Simulation summary

compound	space group	theory	result
SnSiO<sub>4</sub>	Cmmm	rigid-ion Morse (force field)	unit-cell volume 121.0 Å³; number of formula units Z 2; volume per atom 10.08 Å³
Hf4Co2Ni2Si5Ge3	Cm	DFT-r2SCAN	volume of the unit cell 459.8 Å³; number of formula units Z 2; volume per atom 14.37 Å³
NbCd<sub>3</sub>	Pm-3m	PET-OMat-S (machine-learned potential)	cell volume (4 atoms) 80.37 Å³
SrBiBO<sub>4</sub>	C2/m	DFT-r2SCAN	volume of the conventional unit cell 398.2 Å³; number of formula units Z 4; volume per atom 14.22 Å³
hexagonal GaTe	P63/mmc	DFT (LDA)	unit cell volume (8 atoms) 234.2 Å³; volume per atom 29.28 Å³
MgAgAs-type TiPtGe	-	DFT (LDA)	unit cell volume (Z = 4) 202.4 Å³; volume per atom 16.86 Å³
VOCl	Pmmn	vdW-DF3-opt2	cell volume V (Z = 2) 91.80 Å³
Ti3Zn2Al	P4/mmm	DFT-r2SCAN	unit cell volume 93.72 Å³; number of formula units Z 1
LaYN<sub>2</sub>	P4/mmm	PET-OMat-S (machine-learned potential)	cell volume V (4 atoms) 67.24 Å³
NbMoRuCo	Pmmm	DFT-PBE	volume of the unit cell 57.72 Å³; number of formula units Z 1; volume per atom 14.43 Å³
Sc<sub>8</sub>Ge<sub>3</sub>SiTe<sub>4</sub>	R-3m	DFT-r2SCAN	unit cell volume (hexagonal axes) 1119 Å³; number of formula units Z 3
ordered Rb<sub>0.5</sub>Na<sub>0.5</sub>PO<sub>3</sub>	P1	r²SCAN+rVV10	conventional cell volume 146.4 Å³; number of atoms in the cell 10
Nb2O5	I4/mmm	DFT-PBEsol	conventional cell volume 262.4 Å³; number of formula units Z 2; volume per atom 18.74 Å³
MgAl<sub>2</sub>O<sub>4</sub>	R3m	DFT (LDA)	unit-cell volume (hexagonal axes, 42 atoms) 387.3 Å³; volume per atom 9.222 Å³
Mo2S3Se	P3m1	PBE+D3(BJ)	unit cell volume 107.0 Å³; number of formula units Z 1; volume per atom 17.84 Å³
cubic double perovskite Ba<sub>2</sub>YNbO<sub>6</sub>	-	PET-OMAD-S (machine-learned potential)	unit cell volume (40 atoms) 596.2 Å³